crystal & symmetry & method & bulk layer spacing d [angstrom] & minimum interlayer atom–atom distance [angstrom] \\
\hline
monoclinic Ba₄RhPd & C2/c & r2SCAN+rVV10 & 8.83 & 4.39 \\